Simulation summary

tin niobate (SnNb2O6) (space group C2/c, No. 15) by r²SCAN+D3 => unit cell volume 463.3 Å³, number of formula units Z 4, volume per atom 12.87 Å³
KLiMgTe2 (space group I-4m2) by PET-MAD-S 1.6+D3(BJ) (machine-learned potential) => unit cell volume (Z = 2) 297.2 Å³
L21 Au2ZrIn by r2SCAN meta-GGA => unit cell volume 310.2 Å³, number of atoms in the cell 16, volume per atom 19.39 Å³
CsNb4Cl11 (space group Pmma, No. 51) by r2SCAN meta-GGA => unit cell volume (32 atoms) 784.0 Å³, volume per atom 24.50 Å³
LaPdCd (space group P-62m, No. 189) by r²SCAN+D3(BJ)-ATM+SOC => unit cell volume 212.1 Å³, number of formula units Z 3
LiCu3TiTe4 (space group P-43m, No. 215) by DFT (PBEsol) => unit cell volume (Z = 1) 217.6 Å³
Ca2EuSbO6 (space group Pc, No. 7) by r2SCAN meta-GGA => unit cell volume (20 atoms) 265.6 Å³, volume per atom 13.28 Å³
cristobalite-type BPO4 (space group I-4) by DFT (PBEsol) => unit cell volume 127.8 Å³, number of atoms in the cell 12